Computed values

Within r2SCAN+rVV10 with HSE06 band edges, a rhombohedral GeTe(11-20)/RuSb2(010) stack is found to have a conduction band step from RuSb2 to GeTe of 0.58 eV.